Formula & Space group & Method & Result \\
\hline
Al6Rh3Ni2Co & Pm & MACE-MPA-0 (machine-learned potential) & unit cell volume 153.3 Å³; number of atoms in the cell 12 \\
CdVI4 & C2/m & r²SCAN+D3(BJ) & unit cell volume (12 atoms) 411.9 Å³ \\
Ni2GaSnAl & P2/m & DFT (PBEsol) & unit cell volume 148.2 Å³; number of formula units Z 2 \\
GeS2 & Pna21 & DFT (r2SCAN) & unit cell volume 287.6 Å³; number of atoms in the cell 12; volume per atom 23.97 Å³ \\
CdCa2Te2S & Immm & DFT (PBEsol) & unit cell volume 328.3 Å³; number of atoms in the cell 12; volume per atom 27.36 Å³ \\
GaRu2Sc3 & P4/mmm & r²SCAN+D3(BJ) & unit cell volume 101.0 Å³; number of atoms in the cell 6; volume per atom 16.83 Å³ \\
MgLaNO & Pmc21 & DFT-LDA & unit cell volume (Z = 2) 124.8 Å³; volume per atom 15.61 Å³ \\
Ta6Ni8Be15 & Fm-3m & DFT (r2SCAN) & unit cell volume 1201 Å³; number of formula units Z 4 \\
CuRuTi2 & P4/mmm & DFT-LDA & unit cell volume (4 atoms) 54.47 Å³; volume per atom 13.62 Å³ \\
In3O4 & Fd-3m & DFT (r2SCAN) & unit cell volume (Z = 8) 795.2 Å³ \\
SnGeSe2 & C2/m & DFT (r2SCAN) & unit cell volume (8 atoms) 196.8 Å³ \\
Al2Te2Se & Cc & r²SCAN+rVV10 & unit cell volume (20 atoms) 597.8 Å³ \\
Al2W3TaTi4 & P4mm & DFT (PBEsol) & unit cell volume (10 atoms) 159.2 Å³ \\
CdPbS2 & I-42d & DFT (r2SCAN) & unit cell volume (16 atoms) 434.9 Å³ \\
Ga5AlN6 & P3m1 & GFN1-xTB (tight binding) & unit cell volume 154.3 Å³; number of formula units Z 1 \\
Ba2Ge & P-62m & DFT (r2SCAN) & unit cell volume 348.0 Å³; number of atoms in the cell 9; volume per atom 38.67 Å³ \\
LuScCu2O2Te2 & P4mm & BLYP+U & unit cell volume 151.6 Å³; number of atoms in the cell 8; volume per atom 18.95 Å³ \\
ZrTeCl2 & Imm2 & r²SCAN+D4 & unit cell volume 239.3 Å³; number of atoms in the cell 8; volume per atom 29.91 Å³ \\
In2AlN3 & P3m1 & AM05 & unit cell volume (Z = 1) 82.66 Å³ \\
V3Cr2AlO12 & C2/m & r²SCAN+U & unit cell volume (Z = 4) 797.0 Å³ \\
Zn6PdCa & P4/mmm & MACE-MPA-0 (machine-learned potential) & unit cell volume 150.1 Å³; number of atoms in the cell 8; volume per atom 18.77 Å³ \\
U4CPS2 & R-3m & hybrid DFT (HSE06) & unit cell volume (hexagonal axes, Z = 3) 493.2 Å³; volume per atom 20.55 Å³ \\
AuRbC2 & P42/mmc & DFT (PBEsol) & unit cell volume 211.2 Å³; number of atoms in the cell 8 \\
Ni2LiO4 & Imma & r²SCAN+U & unit cell volume 258.4 Å³; number of formula units Z 4; volume per atom 9.230 Å³ \\